Calculated properties

MgZn2S2Se in P3m1; PET-MAD-S 1.6 (machine-learned potential); unit-cell volume (6 atoms) 129.9 Å³; volume per atom 21.65 Å³
WHf3O8 in P2/m; r²SCAN; unit-cell volume (12 atoms) 146.1 Å³
LaScO3 in R-3c; revTPSS; unit-cell volume (hexagonal axes) 402.1 Å³; number of atoms in the cell 30
Na2CaCdSb2 in Pmc21; r²SCAN; unit-cell volume (Z = 2) 330.7 Å³
PbMnO3 in Fd-3m; r²SCAN+rVV10; unit-cell volume 972.8 Å³; number of atoms in the cell 80
ZrCuSiAs-type LaZnAsO in P4/nmm; r²SCAN+rVV10; unit-cell volume (8 atoms) 149.9 Å³
TaTe4 in P4/mcc; PBEsol; unit-cell volume (10 atoms) 285.1 Å³
L12-ordered Fe3Au; PBEsol; unit-cell volume (Z = 1) 51.04 Å³